Meep, on r2SCAN run on LuYSbS (R3m) finished: extinction ratio of the wire grid at 193 nm = 23.4 dB, TM transmittance of the wire-grid polarizer at 193 nm = 28 %
Meep, on r2SCAN run on TbBi (Fm-3m) finished: extinction ratio of the wire grid at 193 nm = 21.1 dB, TM transmittance of the wire-grid polarizer at 193 nm = 30 %